First-principles data

With r2SCAN with HSE06 band edges, we obtain for Si on V's site in ScVO2(SeO3)2 in P21/c a no-phonon line energy for electron trapping by the defect in charge state 0 of 2.03 eV, a dFC (electron capture, initial charge state 0) of 1.46 eV, a ⟨ħω⟩ (e⁻ capture, initial q = 0) of 53 meV and a classical NMP barrier (e⁻ capture, initial charge state 0) of 0.05 eV.
Calculations on interstitial S in δ-GeS2 in I41/acd with r2SCAN+rVV10 with HSE06 band edges (remark: further charges may be stable) yield a no-phonon line energy for electron trapping by the defect in charge state +1 of 2.77 eV, a dFC (electron capture, initial charge state +1) of 0.22 eV, a ⟨ħω⟩ (e⁻ capture, initial q = +1) of 39 meV, a Huang–Rhys factor (lower bound) for electron capture in the +1 charge state of 5.7, a classical NMP barrier (e⁻ capture, initial charge state +1) of 7.43 eV and an Eem (radiative e⁻ capture, initial charge +1) of 2.55 eV.
Calculations on a N-on-O substitution (N_O) in strontium tungstate in P4/nbm, tetragonal with r2SCAN with HSE06 band edges (remark: further charges may be stable) yield a no-phonon line energy for electron trapping by the defect in charge state 0 of 2.67 eV, a dFC (electron capture, initial charge state 0) of 1.20 eV, a ⟨ħω⟩ (e⁻ capture, initial q = 0) of 63 meV, a Huang–Rhys factor (lower bound) for electron capture in the 0 charge state of 18.9, a classical NMP barrier (e⁻ capture, initial charge state 0) of 0.45 eV and an Eem (radiative e⁻ capture, initial charge 0) of 1.47 eV.
With r2SCAN with HSE06 band edges, we obtain for Co on Sn's site in MgSnN2 in Pna21 a zero-phonon line for hole capture in charge state -1 of 1.78 eV, a lattice relaxation energy for hole capture by the -1 charge state of 0.32 eV, an average phonon energy for hole capture in charge state -1 of 71 meV, a lower limit of the Huang-Rhys parameter for hole capture at q = -1 of 4.5 and a vertical emission energy for radiative hole capture by the -1 state of 1.46 eV.